When scandium gallium aluminum nitride (Sc₂Ga₂AlN₅) (R3m, No. 160) is calculated with PET-OMat-S (machine-learned potential), the lowest optical phonon at the zone centre (negative if imaginary) is 59.38 cm⁻¹.
When Mn (R-3m) (at 15 GPa) is calculated with LDA, the lowest optical phonon at the zone centre (negative if imaginary) is 149.5 cm⁻¹.